DFT results

crystal & symmetry & case & theory & remark & result \\
\hline
β-Ca(BH4)2 & No. 84 & - & r²SCAN shifted to the HSE06 gap & - & long-wavelength limit of the optical refractive index n∞ 1.65; high-frequency relative permittivity 2.73; refractive index at 589 nm 1.67; Δn (long-wavelength limit) 0.014; Δn(589 nm) 0.015; V-number 44 \\
non-crystalline Se0.41S0.33As0.26 & - & - & r²SCAN+rVV10 & a learned potential made the glass & harmonic vibrational heat capacity per unit mass at 500 K 0.388 J/(g K); harmonic vibrational heat capacity per unit mass at 600 K 0.391 J/(g K) \\
TaSi & Pnma & +1% uniaxial strain along [001], other dimensions held & r²SCAN & - & mean NN distance 2.508 Å; shortest Ta nearest-neighbour distance 2.596 Å; distance from Ta to its farthest first-shell neighbor 2.697 Å \\
monoclinic ZrO2 & P21/c & Si on Zr's site next to a vacancy of Zr & r²SCAN & Si_Zr–v_Zr(-4) may not be converged & metastable E(-3/-4) - E_VBM 0.95 eV \\
Sc5CoIr4 & No. 123 & - & r²SCAN & - & d ln M/d ln V 2.41 \\
CoAu2Zn8 & No. 71 & - & r²SCAN & - & elastic constant C44 66.9 GPa; elastic constant C55 64.9 GPa; elastic constant C66 11.1 GPa \\
CdZnSe2 & No. 31 & (110) surface plane, outermost layer CdZnSe2, subsurface CdZnSe2 & r²SCAN+rVV10 & - & outward relaxation of surface Cd atoms relative to the slab center -0.45 Å; outward relaxation of surface Zn atoms relative to the slab center -0.73 Å \\
LaMnGaO5 & No. 55 & - & HSE & - & maximum magnitude of the atomic-sphere moment μ(Mn) 2.65 Bohr magnetons \\
Cs2ZrBr5Cl & Cm & - & rMGGAC & doubtful & hole eff. mass (directional harmonic avg.) 2.297 mₑ \\
Ba2GeSe4 & No. 40 & - & r²SCAN+rVV10 & - & vibrational Helmholtz free energy at 50 K 22 meV/atom; vibrational Helmholtz free energy at 100 K 15 meV/atom; vibrational Helmholtz free energy at 200 K -13 meV/atom; vibrational Helmholtz free energy at 298 K -52 meV/atom; vibrational Helmholtz free energy at 600 K -216 meV/atom; vibrational Helmholtz free energy at 1000 K -493 meV/atom \\
MnAu5Zn6 & No. 71 & - & r²SCAN & - & d ln M/d ln V 0.34; bulk modulus (K) 123 GPa \\
PdB2O4 & C2/c & - & r²SCAN+rVV10 & doubtful: the gap is so narrow that the bands may be crossed or inverted & theoretical minimum direct band gap 0.324 eV \\
Bi2CuO4 & P4/ncc & (110) surface, ending in half a plane of Bi over 2 O, from the bulk band edges & r²SCAN & - & E_vac − E_VBM 3.93 eV \\
4H-SiC channel with an a-Si0.9Zn0.1O1.9 dielectric & - & - & r²SCAN with hybrid band edges & a learned potential made the glass & hole barrier height 3.582 eV \\
Bi2AsSe & R-3m & - & r²SCAN, intrinsic part, bands filled at 300 K & - & collinear spin Hall conductivity from r2SCAN with spins parallel to the spin current 46 ħ/e S/cm; spin-Hall conductivity (SHC) at the r²SCAN level 278 ħ/e S/cm \\
CsRbSn2O3 & No. 5 & - & r²SCAN & - & hole eff. mass (directional harmonic avg.) 0.344 mₑ \\